First-principles data

When the Pb2NaIO6 (100) surface (No. 14) (top layer a half layer of Na, then O) is calculated with r2SCAN meta-GGA, the mean specific surface energy is 0.44 J/m2 and the directionally averaged mean tensile surface stress f is 0.5 N/m.
When the TiHfP (0001) surface (No. 189) (top layer Hf3P, then Ti3P2 and, on the other side, top layer Ti3P2, then Hf3P) is calculated with r2SCAN meta-GGA, the mean specific surface energy is 2.21 J/m2 and the directionally averaged mean tensile surface stress f is 2.7 N/m.
We ran r2SCAN meta-GGA on the AgCu7 (011) surface (No. 47) (top layer Cu, then Cu and Cu and, on the other side, top layer Cu, then Cu and Ag) and found that its mean specific surface energy is 1.64 J/m2 and its directionally averaged mean tensile surface stress f is 1.5 N/m.
We ran r²SCAN+U on the Ca3Cr3P4O16 (010) surface (No. 2) (top layer Cr2O, then 2 O and, on the other side, top layer O, then O and Ca) and found that its mean specific surface energy is 0.86 J/m2, its occupied surface-state energy referenced to the valence band top is 0.23 eV, its unoccupied surface-state position below the conduction band edge is 0.40 eV and its directionally averaged mean tensile surface stress f is -0.1 N/m.
We ran r2SCAN meta-GGA on the In3PtPd2Zr3 (11-20) surface (No. 189) (top layer 2 In, then Pd2Pt and, on the other side, top layer In, then 2 Zr) and found that its mean specific surface energy is 1.73 J/m2 and its directionally averaged mean tensile surface stress f is 2.5 N/m.
When the Ga2Zn3CdAg2S8 (011) surface (No. 1) (top layer Ag, then S and, on the other side, top layer AgS, then CdS) is calculated with r2SCAN meta-GGA, the mean specific surface energy is 0.36 J/m2 and the directionally averaged mean tensile surface stress f is -0.2 N/m.
We ran r2SCAN meta-GGA on the (100) surface of Ba2CaOsO6 (Fm-3m) (ending in half a plane of O over 2 Ba and, on the other side, ending in half a plane of O over CaOsO4) and found that its mean specific surface energy is 1.12 J/m2 and its directionally averaged mean tensile surface stress f is 0.9 N/m.
When the (010) surface plane of CaTiO3 (calcium titanium oxide) (No. 63) (top layer Ca2O2, then O and, on the other side, top layer O, then Ti2O2) is calculated with r2SCAN meta-GGA, the mean specific surface energy is 1.31 J/m2, the occupied surface-state energy referenced to the valence band top is 1.02 eV and the directionally averaged mean tensile surface stress f is 1.6 N/m.
We ran r2SCAN meta-GGA on the Pt5MgAs (100) surface (No. 123) (top layer MgPt2, then Pt3As and, on the other side, top layer Pt3As, then MgPt2) and found that its mean specific surface energy is 1.90 J/m2 and its directionally averaged mean tensile surface stress f is 2.2 N/m.
We ran r2SCAN meta-GGA on the PtDySb (100) surface (No. 216) (top layer Pt, then DySb and, on the other side, top layer DySb, then Pt) and found that its mean specific surface energy is 1.30 J/m2 and its directionally averaged mean tensile surface stress f is 0.1 N/m.
We ran r²SCAN+rVV10 on the (001) surface plane of BaTe2 (barium ditelluride) (No. 62) (top layer Te, then Te and, on the other side, top layer Ba, then Te) and found that its mean specific surface energy is 0.53 J/m2 and its directionally averaged mean tensile surface stress f is 0.6 N/m.
We ran r2SCAN meta-GGA on the Co16Hf6Si7 (111) surface (No. 225) (top layer Co, then 3 Si and, on the other side, top layer 3 Co, then 3 Hf) and found that its mean specific surface energy is 2.47 J/m2 and its directionally averaged mean tensile surface stress f is 1.9 N/m.
We ran r²SCAN+rVV10 on the HgMgTe2 (10-14) surface (No. 160) (top layer a half layer of MgHg, then 2 Te) and found that its mean specific surface energy is 0.39 J/m2 and its directionally averaged mean tensile surface stress f is 0.0 N/m.
When the ZnRh2LaSi (101) surface (No. 129) (top layer RhZn, then Si and, on the other side, top layer 2 La, then RhZn) is calculated with r2SCAN meta-GGA, the mean specific surface energy is 1.56 J/m2 and the directionally averaged mean tensile surface stress f is 1.0 N/m.
We ran r2SCAN meta-GGA on the Mn5VTa4 (001) surface (No. 123) (top layer Ta, then Mn, Ta, Mn, Ta and Mn and, on the other side, top layer Mn, then V) and found that its mean specific surface energy is 2.31 J/m2 and its directionally averaged mean tensile surface stress f is 3.2 N/m.
When the AgTmSi (10-10) surface (No. 189) (top layer a half layer of Ag, then Si and, on the other side, top layer a half layer of Ag, then AgTmSi) is calculated with r2SCAN meta-GGA, the mean specific surface energy is 1.61 J/m2 and the directionally averaged mean tensile surface stress f is 0.8 N/m.
When the Er5Ge3C (10-11) surface (No. 193) (top layer Er, then ErGe and, on the other side, top layer C, then Er) is calculated with r2SCAN meta-GGA, the mean specific surface energy is 1.27 J/m2 and the directionally averaged mean tensile surface stress f is 0.8 N/m.
We ran r²SCAN+rVV10 on the (101) surface of Ba2Ca2BiSbS (I4mm) (ending in CaS over Ba and Sb and, on the other side, ending in Ba over Bi) and found that its mean specific surface energy is 0.67 J/m2 and its directionally averaged mean tensile surface stress f is 0.5 N/m.
We ran r2SCAN meta-GGA on the (001) surface of TiAl3 (I4/mmm) (ending in Al over Ti and, on the other side, ending in 2 Al over TiAl, 2 Al and TiAl) and found that its mean specific surface energy is 1.76 J/m2 and its directionally averaged mean tensile surface stress f is 0.3 N/m.
We ran r2SCAN meta-GGA on the Pd4TiHf2As4 (10-1) surface (No. 6) (top layer a half layer of As, then Pd and, on the other side, top layer a half layer of As, then Pd, Pd, As and Pd) and found that its mean specific surface energy is 1.17 J/m2 and its directionally averaged mean tensile surface stress f is 0.9 N/m.
When the Sn5Ti3S12 (100) surface (No. 6) (top layer Sn, then S, S, Ti (out of TiS) and S and, on the other side, top layer Sn, then S (out of TiS), S, Ti and S) is calculated with r²SCAN+rVV10, the mean specific surface energy is 0.38 J/m2 and the directionally averaged mean tensile surface stress f is 0.3 N/m.
When the Pd2MgLaGe2 (10-10) surface (No. 164) (top layer a half layer of LaMg, then PdGe) is calculated with r2SCAN meta-GGA, the mean specific surface energy is 1.38 J/m2 and the directionally averaged mean tensile surface stress f is 0.7 N/m.